DFT results

InGaSb2 (space group I-42d), electrons / r2SCAN+SOC (remark: The undoped crystal's own electrons and holes change the coefficient by 10 μV/K or more up to 10¹⁸ per cm³ at 600 K and up to 10¹⁹ at 900 K, and the second set's often at heavier doping and lower temperature too. Those values hang on the gap, and on giving electrons and holes the same relaxation time. r2SCAN usually makes a gap too narrow. HSE06 gives these bands a gap of 0.39 eV) / Seebeck coefficient (1e+18 cm⁻³ doping, 300 K): -61 μV K⁻¹ / Seebeck coefficient (1e+19 cm⁻³ doping, 300 K): -65 μV K⁻¹